DFT results

At the r2SCAN level, SrBrCl (Pnma) shows a magnetic moment of 0.00 μB per formula unit.
At the PBE level, NiSc6Si2 (I4/mcm) shows a magnetic moment of 0.00 μB per formula unit.
According to r2SCAN, BiCrTi (P-62m) (remark: doubtful; another spin order may be lower) has a magnetic moment of 2.47 μB per formula unit.
According to r2SCAN, FeLaGe (P-62m) (remark: another spin order may be lower) has a magnetic moment of 2.96 μB per formula unit.
At the r²SCAN+rVV10 level, Ti3Li2S6 (R-3) shows a magnetic moment of 0.00 μB per formula unit.
According to r²SCAN+U, gillespite-type CrCaSi4O10 has a magnetic moment of 0.00 μB per formula unit.
According to PBEsol+SOC, Ni2FeGe (Fm-3m) (remark: other calculations of this phase find no net moment) has a magnetic moment of 3.16 μB per formula unit.
According to HSE06, alpha-Mg2SiO4 has a magnetic moment of 0.00 μB per formula unit.
According to r²SCAN+U+rVV10, Ni2CuO3 (C2/m) has a magnetic moment of 0.00 μB per formula unit.
At the r2SCAN level, LuVO3 (Pnma) shows a magnetic moment of 2.0 μB per formula unit.
At the HSE06 level, ThGd2SiO4N2 (Cmc21) (remark: the magnetic order is undecided) shows a magnetic moment of 0.00 μB per formula unit.
At the r2SCAN level, Sn2Cs2O3 (I213) shows a magnetic moment of 0.00 μB per formula unit.